r2SCAN run on Co2Ni3 in I4/mmm finished: largest local moment = 2.01 Bohr magnetons, J_s = 1.29 T, Fermi-level spin polarization magnitude = 63 %, ferromagnetic stabilization energy relative to the lowest competing magnetic order = 33 meV per magnetic atom; vs experiment: Ni0.6Co0.4 (alloy, fcc, Fm-3m): saturation magnetisation 1.16 T
r2SCAN run on Au2AgLa2 in P4/mbm finished: La-site V_zz = 3.58 ×10²¹ V/m², La NQCC (absolute value) = 17.8 MHz, highest nuclear quadrupole resonance frequency of lanthanum = 3.82 MHz, Ag-site V_zz = 7.60 ×10²¹ V/m², Ag quadrupolar asymmetry parameter η_Q = 0.00
r2SCAN run on CaY3Mg4 in P4/mmm finished: wavelength at the reflectance minimum = 490 nm, dip reflectance = 49 %
r²SCAN+rVV10 run on AlBa2LiS4 in P21/m finished: RMS atomic displacement (Al, a axis, 298 K) = 0.089 Å, RMS atomic displacement (Al, b axis, 298 K) = 0.096 Å, rms displacement of Al along c at 298 K = 0.091 Å, RMS atomic displacement (S, a axis, 298 K) = 0.105 Å, RMS atomic displacement (S, b axis, 298 K) = 0.131 Å, rms displacement of S along c at 298 K = 0.102 Å